[HSE06 without spin-orbit coupling, averaged at 300 K, over all directions] InSbTe3 (R3m, #160), carriers: holes: direction-averaged hole mass mh* from HSE06 without SOC = 0.39 m_0